{"compound": "Cr3FeRh12 intermetallic", "space_group": "P4/mmm, tetragonal", "method": "DFT-r2SCAN", "cell volume (16 atoms) [Å³]": 216.6}
{"compound": "CePrSbO2", "space_group": "I4mm", "method": "DFT-r2SCAN", "cell volume (10 atoms) [Å³]": 213.8}